Q: What does r²SCAN give for rhombohedral InNbO3 (No. 148)?
A: The m* of holes parallel to the (001) plane is 0.50 m0 and the effective mass of holes in the c direction is 0.82 m0.

Task: estimate the r2SCAN+rVV10 result for LiCa2ScTe4 (P2/m).
Answer: hole eff. mass (b direction) 0.40 m0, effective hole mass along a direction 2° from the a axis 0.49 m0 and hole effective mass at 2° from the c* axis 0.92 m0

Task: estimate the r²SCAN result for monoclinic Zn2P3Cl (No. 15).
Answer: hole eff. mass (3° from c) 0.40 m0, hole eff. mass (b direction) 0.75 m0 and m* of holes at 3° from the normal to (100) 0.87 m0

Q: What does r2SCAN+rVV10 give for monoclinic Cs3ErY2S6 (No. 12)?
A: The hole eff. mass (b direction) is 0.73 m0, the hole effective mass along the a axis is 0.73 m0 and the effective mass of holes along c* is 4.8 m0.

Task: estimate the r2SCAN+rVV10 result for monoclinic C8H12N2O2 (No. 14).
Answer: hole effective mass along the a axis 1.9 m0

Task: estimate the r2SCAN+U result for orthorhombic chromium antimonate (CrSbO4) (No. 65).
Answer: effective mass of holes in the c direction 2.1 m0, hole eff. mass (b direction) 4.8 m0 and hole effective mass along the a axis 5.0 m0

Q: What does r2SCAN+rVV10 give for monoclinic Ca2LaPaBi4 (No. 10)?
A: The hole mass 7° off [101] is 0.22 m0, the hole eff. mass (b direction) is 0.97 m0 and the hole mass 8° off [10−1] is 4.9 m0.

Task: estimate the r2SCAN+rVV10 result for monoclinic K2CuHCl6 (No. 14).
Answer: hole effective mass at 11° from the c* axis 3.4 m0, hole eff. mass (b direction) 13 m0 and effective hole mass along a direction 11° from the a axis 39 m0

Q: What does r2SCAN+rVV10 give for orthorhombic SrGeSe2 (No. 26)?
A: The hole effective mass along the a axis is 0.34 m0, the effective mass of holes in the c direction is 0.84 m0 and the hole eff. mass (b direction) is 0.88 m0.

Task: estimate the r2SCAN+U+rVV10 result for triclinic K2GaTiCl6 (No. 2).
Answer: effective mass of holes in the c direction 4.8 m0

Q: What does r2SCAN+U give for monoclinic Y2NiB4O10 (No. 14)?
A: The effective mass of holes in the [101] direction is 4.2 m0, the hole eff. mass (b direction) is 6.3 m0 and the effective hole mass along a direction 24° from the a axis is 9.8 m0.

Task: estimate the r2SCAN+rVV10 result for orthorhombic Fr2SiP2 (No. 72).
Answer: effective mass of holes in the c direction 0.50 m0, hole eff. mass (b direction) 1.6 m0 and hole effective mass along the a axis 1.8 m0

Task: estimate the r²SCAN result for tetragonal Hf(P2S6)2 (No. 88).
Answer: m* of holes parallel to the (001) plane 11 m0 and effective mass of holes in the c direction 0.72 m0

Q: What does r2SCAN+rVV10 give for triclinic C9H11IO3 (No. 2)?
A: The effective hole mass along a direction 20° from the a axis is 2.4 m0, the hole mass 21° off [110] is 4.2 m0 and the hole effective mass at 11° from the c* axis is 15 m0.

Task: estimate the r2SCAN+rVV10 result for orthorhombic La2ZrSe5 (No. 62).
Answer: effective mass of holes in the c direction 0.35 m0, hole eff. mass (b direction) 0.48 m0 and hole effective mass along the a axis 1.1 m0

Q: What does r²SCAN give for Li2ZnGeS4 (Pc)?
A: The hole eff. mass (b direction) is 0.76 m0, the hole effective mass at 5° from the c* axis is 2.0 m0 and the effective hole mass along a direction 5° from the a axis is 2.2 m0.